Computed values

[PBEsol] C1 Ge1 [#166], [1-100] axis strained uniaxially by +3%: lattice constant c = 16.36 Å, density = 5.571 g/cm³, mean distance to the nearest neighbour = 1.784 Å, shortest distance from Ge to its first shell of neighbours = 2.012 Å, longest distance from Ge to its first shell of neighbours = 2.038 Å, mean transverse strain = -0.374 %
[LDA] Na1 Pb1 [#123]: density of states within about 0.2 eV of the Fermi level = 0.427 states/eV per atom, mean Fermi velocity = 10.98 10⁵ m/s
[PBE] RuFe [R-3m] (remark: not the ground state): density of states within about 0.2 eV of the Fermi level = 1.217 states/eV per atom, mean Fermi velocity = 3.859 10⁵ m/s, spin polarisation near the Fermi level = 1.12 %, largest spin moment on one atom = 2.091 μB, energy relative to the Cmmm structure = -92.52 meV/atom
[rev-vdW-DF2] 1T-TiTe₂ [#164], ultrathin sheet, thickness of 2 layers: cleavage energy = 0.43 J/m2
[r²SCAN] Rh1 Ru1 Si1 [#62]: bulk modulus = 258 GPa
[r²SCAN+rVV10] Li2 P2 Si1 [#9]: energy of formation = -0.60 eV/atom
[the RPA on formation and cohesion (on PBEsol's orbitals)] chalcopyrite CuAlS2 [I-42d]: formation energy by the RPA = -1.00 eV per atom, cohesive energy by the RPA = 3.95 eV per atom
[LDA] Nb1 Ru2 Sb2 Ta1 [#115]: volume = 18.8 Å³/atom
[r²SCAN] As1 Nb3 Te3 [#176]: energy of formation = -0.64 eV/atom
[HSE06] α-HfNI: theoretical least direct gap = 2.60 eV
[AM05] Au3 Cu1 Sc4 [#229]: density of states within about 0.4 eV of the Fermi level = 0.806 states/eV per atom
[PBEsol] half-Heusler TiNiGe (remark: without LO-TO splitting): top optical phonon = 289 cm-1
[r²SCAN] Ac4(AsO3)3(AsO4) [P1]: volume = 16.0 Å³/atom
[r²SCAN+rVV10] Ca1 Mg1 P4 Si2 [#82]: volume = 20.9 Å³/atom
[PBE+D3(BJ)] Al2SeS [P-6m2], on the lattice of Ga2SeS: static permittivity = 8.4
[r²SCAN] Al1 Ca3 N3 [#12]: density = 3.11 g/cm³, energy above competing phases = 34 meV/atom, cohesive energy = 4.63 eV/atom; vs experimental value: Al1 Ca3 N3 (monoclinic, P21/c): density = 2.993 g/cm³ (single crystal, calculated from X-ray cell)